Calculated properties

PBEsol+DMFT run on Nb3SeS8 (C2/m, No. 12) finished: Sommerfeld coefficient = 21.65 mJ/(mol K²)
r²SCAN run on La9Mg3Co2 (P-3m1, No. 164) finished: energy above hull (E_hull) = 53 meV per atom, cohesive energy per atom = 3.60 eV atom⁻¹, density of states at the Fermi energy = 1.38 per eV per atom, bare Sommerfeld coefficient = 45.6 mJ/(mol K²), ρ = 5.23 g/cm^3
PBEsol+DMFT run on Hf6CoSe2 (P-62m), +1.6% uniaxial strain along [1-100] finished: Sommerfeld coefficient = 11.088 mJ/(mol K²)
PBEsol+DMFT run on TaRhCoPt (Pmmm, No. 47) finished: Sommerfeld coefficient = 12.884 mJ/(mol K²)
r²SCAN run on V5WMo4 (P4/mmm, No. 123) finished: energy above hull (E_hull) = 3 meV per atom, cohesive energy per atom = 5.50 eV atom⁻¹, density of states at the Fermi energy = 0.65 per eV per atom, bare Sommerfeld coefficient = 15.4 mJ/(mol K²), ρ = 9.54 g/cm^3, SOC-corrected formation energy = -0.116 eV atom⁻¹
PBEsol+DMFT run on Sr3Cu2O5 (Cmmm, No. 65) finished: Sommerfeld coefficient = 9.16 mJ/(mol K²)
r²SCAN run on YCu3S3 (R-3, No. 148) finished: Cv (T = 50 K) = 55.3 J/(mol K), Cv (T = 100 K) = 107.1 J/(mol K), Cv (T = 200 K) = 149.8 J/(mol K), Cv (T = 298 K) = 162.4 J/(mol K), Cv (T = 600 K) = 171.5 J/(mol K), Cv (T = 1000 K) = 173.6 J/(mol K)
r2SCAN+rVV10 run on Y3PTe2 (P-3m1, No. 164) finished: energy above hull (E_hull) = 34 meV per atom, cohesive energy per atom = 5.32 eV atom⁻¹, density of states at the Fermi energy = 0.40 per eV per atom, bare Sommerfeld coefficient = 5.70 mJ/(mol K²), ρ = 5.72 g/cm^3, SOC-corrected formation energy = -1.712 eV atom⁻¹
r²SCAN run on SrNi4As2 (R-3m, No. 166) finished: energy above hull (E_hull) = 43 meV per atom, cohesive energy per atom = 4.24 eV atom⁻¹, density of states at the Fermi energy = 0.59 per eV per atom, bare Sommerfeld coefficient = 9.73 mJ/(mol K²), ρ = 7.23 g/cm^3
r²SCAN run on Eu2Pt4AlSi3 (P-4m2, No. 115) finished: energy above hull (E_hull) = 5 meV per atom, cohesive energy per atom = 5.56 eV atom⁻¹, density of states at the Fermi energy = 0.76 per eV per atom, bare Sommerfeld coefficient = 18.0 mJ/(mol K²), ρ = 11.01 g/cm^3, SOC-corrected formation energy = -1.088 eV atom⁻¹
r²SCAN run on Zr5Mn7 (P-1, No. 2) finished: energy above hull (E_hull) = 47 meV per atom, cohesive energy per atom = 4.36 eV atom⁻¹, density of states at the Fermi energy = 0.87 per eV per atom, bare Sommerfeld coefficient = 24.5 mJ/(mol K²), ρ = 6.60 g/cm^3
PBEsol+DMFT run on V2WNb2 (R-3m, No. 166), lattice fixed to that of V2WMn2 finished: Sommerfeld coefficient = 12.855 mJ/(mol K²)